Simulation summary

formula & symmetry & theory & result \\
\hline
Fm-3m BaTe(100) on R-3m RbLaO2(0001) & - & r2SCAN+rVV10 & work of separation 0.149 J/m^2; shortest film–substrate distance 3.74 angstrom; interfacial dipole 0.761 eV \\
tetragonal RaPbCl4 & P4/mmm & r2SCAN+rVV10 & E above hull 43 meV/atom; cohesive energy 3.84 eV atom⁻¹; ρ 5.08 g/cm^3; formation enthalpy with spin-orbit coupling -2.116 eV atom⁻¹ \\